First-principles data

At the r2SCAN+D4 level, triclinic I5NbZr (P-1, no. 2) shows a volume of the conventional unit cell (14 atoms) of 482.6 Å³.
At the rVV10 level, monoclinic BiI6Rh (C2, no. 5) shows a unit cell volume of 619.3 Å³, a number of formula units Z of 2 and a volume per atom of 38.71 Å³.
At the PET-OMat-S (machine-learned potential) level, NaI (Fm-3m) shows a unit cell volume (8 atoms) of 279.5 Å³.
At the DFT-r2SCAN level, KTi2S4 (P21/m) shows a cell volume V (Z = 2) of 324.1 Å³.
At the SevenNet-0 (machine-learned potential) level, hexagonal CaGeRh3Sn (P-6m2, no. 187) shows a unit cell volume of 114.0 Å³, a number of atoms in the cell of 6 and a volume per atom of 19.00 Å³.
According to DFT-HSE06, Sr3AsN (P63/mmc) has a unit cell volume (10 atoms) of 264.0 Å³ and a volume per atom of 26.40 Å³.
According to PET-OMat-S (machine-learned potential), tetragonal SbSc (P4/mmm, no. 123) has a volume of the conventional unit cell of 47.21 Å³ and a number of formula units Z of 1.
At the DFT (LDA) level, cubic Be3Se4Zn (P-43m, no. 215) shows a unit cell volume (8 atoms) of 141.5 Å³.